With r2SCAN+rVV10, we obtain for YScO3(100) (Pnma) on an Ir(100) (Fm-3m) substrate (remark: this method missed its lab check) an out-of-plane static εr of the film of 20.2.
Calculations on LaAlO3(110) (Pm-3m) (distorted by relaxation) on an Ir(110) (Fm-3m) substrate with r2SCAN+rVV10 (remark: this method missed its lab check) yield an out-of-plane static εr of the film of 29.7.
Calculations on AlF3(10-14) (R-3c) on an Al(110) (Fm-3m) substrate with r2SCAN+rVV10 (remark: this method missed its lab check) yield an out-of-plane static εr of the film of 4.99.
With r2SCAN+rVV10, we obtain for HfZrO4(110) (P-1) on an Ir(111) (Fm-3m) substrate (remark: this method missed its lab check) an out-of-plane static εr of the film of 19.8.
With r2SCAN+rVV10, we obtain for Pnma YAlO3(100) on Pm-3m RuAl(110) (remark: this method missed its lab check) an out-of-plane static εr of the film of 15.9.